AgS2Yb (I4_1/amd, no. 141); r²SCAN; unit cell volume (Z = 4): 336.5 Å³
Mo3SSe3 (R-3, no. 148); r2SCAN+rVV10; cell volume (hexagonal axes): 882.8 Å³; number of formula units Z: 6
Cd3HgLi8S8 (Cmm2, no. 35); r2SCAN+rVV10; cell volume: 769.6 Å³; number of atoms in the cell: 40
CSc3Zn (Pm-3m, no. 221); r²SCAN; volume of the unit cell: 90.95 Å³; number of atoms in the cell: 5
Ga5MoNiTi (Pmm2, no. 25); PBEsol; conventional cell volume (Z = 1): 114.8 Å³
Br2KPSn (P-6m2, no. 187); PBE; conventional cell volume (5 atoms): 168.2 Å³
In2GaP2Sb (P3m1); SevenNet-l3i5 (machine-learned potential); volume of the conventional unit cell: 165.8 Å³; number of atoms in the cell: 6
BaZrNi2Sb2 (R3m); r²SCAN; cell volume (hexagonal axes): 426.4 Å³; number of atoms in the cell: 18; volume per atom: 23.69 Å³
H4PtRb2 (P4_2/mnm, no. 136); r²SCAN; volume of the unit cell (14 atoms): 289.9 Å³
wolframite NiO4W; PBEsol; cell volume V (Z = 2): 125.1 Å³; volume per atom: 10.43 Å³
AuCuZn4 (C2/m, no. 12); LDA; conventional cell volume (Z = 2): 156.4 Å³; volume per atom: 13.04 Å³
α-C3Mg2; HSE06; unit cell volume (Z = 2): 125.3 Å³